{"compound": "Ca₆AsP₂I₃", "space_group": "C2/m, #12", "method": "r2SCAN+rVV10 shifted to the HSE06 gap", "static index of refraction (electronic only)": 2.37, "high-frequency relative permittivity": 5.60, "RI at 589 nm": 2.58, "birefringence Δn at long wavelengths": 0.009, "birefringence Δn at 589 nm": 0.054, "absorption threshold for vertical transitions at α = 1 μm⁻¹ [eV]": 2.63}